| Formula | Space group | Case | Method | E_ad of H using r²SCAN [eV] | E_ad of N using r²SCAN [eV] | Hydrogen adsorption energy minus nitrogen adsorption energy with the r2SCAN meta-GGA functional [eV] |
|---|---|---|---|---|---|---|
| TiCrC2 | R-3m | (10-14) surface, slab: large | r²SCAN | -0.37 | -0.31 | -0.064 |